DFT results

CaZr2Mo [P4/mmm] by PBEsol+DMFT → electronic heat capacity coefficient γ 8.728 mJ/(mol K²)
EuCuOSe [P4/nmm] by r²SCAN → energy above hull 0.0 meV/atom, cohesive energy 4.71 eV/atom, states at Fermi level 0.89 per eV per atom, unenhanced Sommerfeld coefficient 8.44 mJ/(mol K²), density 7.34 g/cm³
half-Heusler YNiBi by r²SCAN → isochoric heat capacity (50 K) 27.6 J/(mol K), isochoric heat capacity (100 K) 54.9 J/(mol K), isochoric heat capacity (200 K) 69.0 J/(mol K), isochoric heat capacity (298 K) 72.0 J/(mol K), isochoric heat capacity (600 K) 74.1 J/(mol K), isochoric heat capacity (1000 K) 74.7 J/(mol K)
D022-TiGa₃ [I4/mmm] by PBEsol → entropy at 298.15 K 129.44 J/(mol K)